Calculated properties

PBEsol, from the optical spectrum gives tetragonal Bi2BaSb (P4/mmm, tetragonal) (wavelength: 633, thickness: 10) a plasma energy of the free electrons of 6.32 eV.